DFT results

Sn7Si [P-43m, no. 215] by DFT (PBEsol) -> unit cell volume 261.2 Å³, number of formula units Z 1
TiNb2CrN4 [R3m, no. 160] by HSE12s (remark: doubtful) -> unit cell volume (hexagonal axes) 234.7 Å³, number of formula units Z 3
Cu3Ag4 [I4mm] by DFT (r2SCAN) -> unit cell volume (Z = 2) 207.2 Å³
Hf3NbO8 [Cmmm] by MACE-MPA-0 (machine-learned potential) -> unit cell volume (24 atoms) 259.5 Å³
BaCrO2 [P4/mmm, no. 123] by PET-OMat-S (machine-learned potential) -> unit cell volume 65.48 Å³, number of formula units Z 1
rock-salt CaS [Fm-3m] by PBE+D3 -> unit cell volume 181.9 Å³, number of atoms in the cell 8
diamond-cubic Ge by DFT (r2SCAN) -> unit cell volume 183.2 Å³, number of atoms in the cell 8, volume per atom 22.91 Å³
ScLu2TaO7 [Cmcm, no. 63] by DFT (r2SCAN) -> unit cell volume 545.7 Å³, number of formula units Z 4
ordered Sc0.6Al0.3In0.1N [Amm2, no. 38] by DFT (PBE) -> unit cell volume (40 atoms) 436.8 Å³
TaNb2MoCo8 [P-4m2, no. 115] by DFT (PBE) -> unit cell volume (12 atoms) 150.4 Å³
SrMgF4 [P4/nmm] by vdW-DF-cx -> unit cell volume 160.0 Å³, number of formula units Z 2, volume per atom 13.33 Å³
CaZrO3 [P4/mbm, no. 127] by DFT (r2SCAN) -> unit cell volume 132.0 Å³, number of formula units Z 2, volume per atom 13.20 Å³
Ag(HF2)F3 [P-1] by r2SCAN+rVV10 -> unit cell volume 83.44 Å³, number of formula units Z 1, volume per atom 11.92 Å³
CaAl2SiN4 [P3_121, no. 152] by DFT (r2SCAN) -> unit cell volume 267.4 Å³, number of atoms in the cell 24
altaite (PbTe) by DFT (PBE) -> unit cell volume 286.7 Å³, number of atoms in the cell 8
La3Pt2Ge2 [Immm, no. 71] by PET-OMat-S (machine-learned potential) -> unit cell volume 358.0 Å³, number of atoms in the cell 14